Task: estimate the OFR2 result for Ti3Ni3GeSi2 (space group P-62m).
Answer: unit-cell volume (Z = 1) 118.1 Å³ and volume per atom 13.12 Å³

Task: estimate the DFT (r2SCAN) result for MgCo6GaGe5 (space group P-6m2).
Answer: unit cell volume 170.2 Å³, number of atoms in the cell 13 and volume per atom 13.09 Å³

Q: What does PET-OMat-S (machine-learned potential) give for Ti6Ni4InGa (space group I4/mmm)?
A: The cell volume is 358.5 Å³ and the number of atoms in the cell is 24.

Task: estimate the DFT-PBEsol result for Zn5NiSe8 (space group F-43m).
Answer: volume of the conventional unit cell 1137 Å³ and number of formula units Z 4